First-principles data

We ran PBEsol on WTi3N4 [Cmm2] and found that its lowest q = 0 optical phonon frequency ν_opt (minus sign if imaginary) is 212.3 cm⁻¹, its electron-phonon interaction constant lambda is 0.365 and its electron MFP at 300 K is 4.323 nm.

When Ca2NiPtZn [Imm2] is calculated with r2SCAN, the K0 is 77 GPa.

We ran r2SCAN+rVV10 with HSE06 band edges on H in an interstitial position in monoclinic AgAuTeSe3 [P21/m] (growth conditions giving the lowest defect formation energy) and found that its E_form at the VBM (q = +1) is 1.16 eV, its E_form at the VBM (q = 0) is 1.37 eV and its E_form at the VBM (q = -1) is 2.18 eV.

When P4/mmm TiAlN2 (001) [rock salt (100)] deposited on Pbcn Mo2C (101) is calculated with r2SCAN+rVV10, the interface separation energy is 3.80 J/m2, the closest atomic contact across the interface is 2.11 Å and the work function difference (film minus the substrate) is -2.65 eV.

When triclinic C24H18Cl4N2O8 [P-1] is calculated with r2SCAN+rVV10, the modulus of rigidity is 7.1 GPa, the elastic modulus is 18.9 GPa, the lateral contraction ratio ν is 0.32, the D_calc is 1.75 g/cm3, the bulk modulus (K) is 15.9 GPa and the elastic anisotropy index Aᵁ is 6.9.

We ran r2SCAN on Nb5Ir4Zn [P4/mmm] and found that its average partial charge on niobium by Bader partitioning is 1.10 e, its average partial charge on iridium by Bader partitioning is -1.23 e and its average partial charge on zinc by Bader partitioning is -0.60 e.

When tetragonal V5MoFe4 [P4/mmm] is calculated with r2SCAN + spin-orbit coupling, the spin magnetization is 0.26 T.

We ran r2SCAN on tetragonal Mn3Ga [I4/mmm] and found that its D_calc is 6.76 g/cm3, its formation energy with respect to competing phases is 9 meV per atom and its cohesive energy Ec is 3.29 eV atom⁻¹. In the lab, it shows a density of 7184 kg/m³ (tetragonal, 300 K, from X-ray cell).